DFT results

| Formula | Space group | System | Functional | Remark | Result |
|---|---|---|---|---|---|
| intermetallic Sc$_{4}$PdAu$_{3}$Ag$_{4}$ | Imm2, no. 44 | - | r²SCAN | - | DOS within ~0.4 eV of E$_{F}$ 0.397 states/eV per atom; largest normal-mode wavenumber at the simulation cell's Brillouin-zone center 242.7 1/cm; ΔE$_{mix}$ vs. I4mm ScAuAg and I4mm ScPdAg -3.065 meV atom⁻¹ |
| zinc manganese chromium sulfide (ZnMnCr$_{4}$S$_{8}$) | F$\bar{4}$3m, no. 216 | at 300 K | r²SCAN | - | κ$_{ph}$ 17 W/mK; κ$_{lat}$ without phonon-isotope scattering 17 W/mK; lattice thermal conductivity at a grain size of 100 nm 7.3 W/mK; thermal diffusivity of the lattice 8.5 mm²/s; constant-volume heat capacity 2.02 MJ/(m³ K); specific-heat-weighted anharmonic phonon linewidth in percent of frequency 0.61 |
| PuCuAsO | P4/nmm, no. 129 | - | r²SCAN | - | N(E$_{F}$) including spin-orbit coupling 0.76 per eV per atom |
| amorphous silicon lanthanum oxynitride (Si$_{0.81}$La$_{0.19}$O$_{1.482}$N$_{0.282}$) | - | - | r2SCAN+rVV10 | a learned potential made the glass | electronic dielectric constant ε$_{el}$ 2.82; static permittivity ε$_{s}$ 8.40 |
| CaLaCuFeO$_{5}$ | P4mm, no. 99 | - | r2SCAN+U | - | calculated density 5.74 g/cm³; energy relative to the most stable decomposition products 88 meV atom⁻¹ |
| YCuPb | P63mc | - | r²SCAN | - | mean imaginary part of the interband dielectric function from 800 to 2500 nm 13 |
| intermetallic YNi$_{2}$Al$_{3}$ | P6/mmm, no. 191 | - | r²SCAN | - | ⟨q$_{Bader}$⟩(Y) 1.66 e; ⟨q$_{Bader}$⟩(Ni) -2.33 e; ⟨q$_{Bader}$⟩(Al) 1.00 e |
| GaSiSe3 | P-31m | - | r2SCAN+rVV10 | - | elastic stiffness constant C$_{11}$ 128 GPa; elastic stiffness constant C$_{12}$ 43.0 GPa; elastic stiffness constant C$_{13}$ 8.2 GPa; elastic stiffness constant C$_{33}$ 34.0 GPa; elastic stiffness constant C$_{44}$ 6.4 GPa; elastic stiffness constant C$_{15}$ 0.9 GPa |